First-principles data

We ran r²SCAN on InTbSiO₅ in P2₁/c and found that its conventional cell volume is 394.6 Å³ and its number of atoms in the cell is 32.
When YCsP₂S₇ in P2₁/c is calculated with r²SCAN+rVV10, the conventional cell volume is 1121 Å³ and the number of atoms in the cell is 44.
We ran r²SCAN on Au₄LaCa in Imm2 and found that its conventional cell volume is 278.3 Å³ and its number of atoms in the cell is 12.
When La4Fe2AlGaC2 in I4/mmm is calculated with rMS-RPBEl (remark: doubtful), the conventional cell volume is 430.7 Å³ and the number of formula units Z is 2.